Computed values

formula  symmetry  case  theory  result
orthorhombic Au3 La3 Mg2 Tl1  Amm2  neutral point defect V_{Tl}, Tl-rich  r2SCAN  unrelaxed defect formation energy 1.45 eV
monoclinic C6 Ta5 V1  C2/m  neutral point defect v_{V}, V-rich  r2SCAN  unrelaxed defect formation energy 3.84 eV; ΔM_tot 1.3 μB
tetragonal Al8 Ca1 Cu4  I4/mmm  neutral point defect V_{Ca}, Ca-rich  r2SCAN  unrelaxed defect formation energy 2.36 eV; ΔM_tot 0.0 μB
TaMoN  P4/nmm  neutral N vacancy, N-rich  r2SCAN  unrelaxed defect formation energy 3.48 eV; ΔM_tot 0.0 μB
rhombohedral Ga1 Mo4 S8  R3m  neutral point defect V_{S}, site 3a at 0 0 0.14, S-rich  r2SCAN  unrelaxed defect formation energy 3.79 eV; ΔM_tot 0.0 μB
tetragonal Hf1 N2 Ti1  P4/mmm  neutral point defect V_{N}, site 1b at 0 0 0.5, N-rich  r2SCAN  unrelaxed defect formation energy 3.26 eV; ΔM_tot 0.0 μB
trigonal Ga2 Mn2 Si1  P-3m1  neutral point defect V_{Si}, Si-rich  r2SCAN  unrelaxed defect formation energy 1.95 eV
orthorhombic B4 W1 Y1  Pbam  neutral point defect V_{Y}, Y-rich  r2SCAN  unrelaxed defect formation energy 6.03 eV
zeta-niobia  -  neutral point defect V_{Nb}, Nb-rich  r2SCAN  unrelaxed defect formation energy 19.13 eV; ΔM_tot 1 μB
tetragonal Hf1 Nb2 Si2  P4/mbm  neutral point defect V_{Nb}, Nb-rich  r2SCAN  unrelaxed defect formation energy 3.77 eV; ΔM_tot 0.0 μB
tetragonal O6 Sc2 W1  P4₂/mnm  neutral point defect V_{Sc}, Sc-rich  r2SCAN  unrelaxed defect formation energy 15.65 eV; ΔM_tot 1 μB
Nb2GaC MAX phase  P63/mmc  neutral C vacancy, C-rich  r2SCAN  unrelaxed defect formation energy 2.44 eV; ΔM_tot 0.0 μB